Sc₂PBr (P4/mmm, #123) by PBEsol → volume of the conventional unit cell (4 atoms) 72.12 Å³, volume per atom 18.03 Å³